DFT results

[DFT-r2SCAN] 3R-Nb2CS2: cell volume (hexagonal axes) = 247.0 Å³, number of formula units Z = 3
[r2SCAN+D3(BJ)] wurtzite indium monophosphide in No. 186: cell volume (Z = 2) = 101.5 Å³
[rev-vdW-DF2] RbKO in R-3m: cell volume (hexagonal axes, Z = 6) = 471.6 Å³, volume per atom = 26.20 Å³
[DFT-PBE] Heusler SnCo2Ti in No. 225: cell volume = 225.6 Å³, number of formula units Z = 4, volume per atom = 14.10 Å³
[DFT-r2SCAN] Hf2N (dihafnium nitride) in No. 136: cell volume = 92.16 Å³, number of atoms in the cell = 6, volume per atom = 15.36 Å³
[SevenNet-0 (machine-learned potential)] LaMnSi in P4/nmm: cell volume = 124.2 Å³, number of formula units Z = 2
[SevenNet-0 (machine-learned potential)] La4Zn2In in R-3m: cell volume (hexagonal axes) = 655.6 Å³, number of atoms in the cell = 21
[DFT-r2SCAN] ErScWO6 in P312: cell volume = 112.7 Å³, number of atoms in the cell = 9
[DFT-PBE] ScAlO3 (scandium orthoaluminate) in No. 12: cell volume (20 atoms) = 213.4 Å³
[DFT-PBEsol] Ta2HfC in No. 65: cell volume (Z = 2) = 125.7 Å³, volume per atom = 15.71 Å³
[DFT (LDA)] PbSn3O4 in No. 8: cell volume (16 atoms) = 266.3 Å³
[r2SCAN+rVV10] Cd3Hg2SeS4 in No. 8: cell volume = 517.6 Å³, number of formula units Z = 2
[MACE-MPA-0 (machine-learned potential)] CoRh in Pnma: cell volume = 101.8 Å³, number of formula units Z = 4
[SevenNet-l3i5 (machine-learned potential)] bcc elemental lithium: cell volume (2 atoms) = 40.24 Å³
[r2SCANh] Sc8MgK10GeS20 in No. 10: cell volume (Z = 1) = 912.8 Å³, volume per atom = 22.82 Å³
[r2SCANh] V4Ag2CaO12 in No. 125: cell volume (38 atoms) = 532.4 Å³, volume per atom = 14.01 Å³
[PET-MAD-S 1.6 (machine-learned potential)] Pb3BiRu2 in No. 12 (remark: doubtful): cell volume (Z = 4) = 633.9 Å³, volume per atom = 26.41 Å³
[DFT (LDA)] AlMgY2 in No. 123: cell volume (4 atoms) = 94.58 Å³
[SevenNet-0 (machine-learned potential)] Li2Cd2PSb in R3m: cell volume (hexagonal axes, 18 atoms) = 401.8 Å³, volume per atom = 22.32 Å³
[DFT-r2SCAN] Cu15Pt in No. 187: cell volume (Z = 1) = 188.2 Å³, volume per atom = 11.76 Å³
[DFT-PBEsol] cubic caesium tin chloride in No. 221: cell volume = 168.7 Å³, number of formula units Z = 1, volume per atom = 33.74 Å³
[DFT-r2SCAN] HfZrBiSb in P-3m1: cell volume = 203.4 Å³, number of atoms in the cell = 8
[DFT-PBEsol] Zr2GeSiO8 in No. 82: cell volume = 241.7 Å³, number of atoms in the cell = 24
[SevenNet-0 (machine-learned potential)] Pt2Ta3ZrGe4 in No. 8: cell volume (Z = 2) = 345.8 Å³